Computed values

formula & symmetry & method & remark & result \\
\hline
ScBr3 & Pm-3m & PET-MAD-S 1.6 (machine-learned potential) & - & cell volume V 147.8 Å³; number of formula units Z 1; volume per atom 36.96 Å³ \\
TaNbSiC3 & P3m1 & SCAN+rVV10 & - & cell volume V 76.45 Å³; number of formula units Z 1 \\
Rh3Sn2Bi & P6mm & r2SCAN meta-GGA & - & cell volume V (Z = 1) 119.3 Å³; volume per atom 19.89 Å³ \\
ZnBe3Se4 & C2 & r²SCAN+rVV10 & - & cell volume V (32 atoms) 584.6 Å³ \\
Fe2B & I4/mcm & PET-OMat-S (machine-learned potential) & - & cell volume V (Z = 4) 108.3 Å³ \\
Ge5S4Te & R-3m & HSE06 hybrid DFT & - & cell volume V (hexagonal axes, 30 atoms) 627.7 Å³; volume per atom 20.92 Å³ \\
GaAlSb2 & R3m & SevenNet-l3i5 (machine-learned potential) & - & cell volume V (hexagonal axes) 359.5 Å³; number of formula units Z 3 \\
Er2Pd3In & P-3m1 & r2SCAN meta-GGA & - & cell volume V (12 atoms) 232.7 Å³; volume per atom 19.39 Å³ \\
cubic spinel CuRh2O4 & - & CHGNet 0.3.0 (machine-learned potential) & - & cell volume V 640.8 Å³; number of formula units Z 8; volume per atom 11.44 Å³ \\
RuAlO4 & P21/c & r2SCAN meta-GGA & doubtful & cell volume V (12 atoms) 118.1 Å³; volume per atom 9.845 Å³ \\
YNi4Cu & F-43m & DFT (PBEsol) & - & cell volume V 310.2 Å³; number of atoms in the cell 24 \\
Zn2InN & P63/mmc & DFT (PBEsol) & - & cell volume V (Z = 2) 119.8 Å³ \\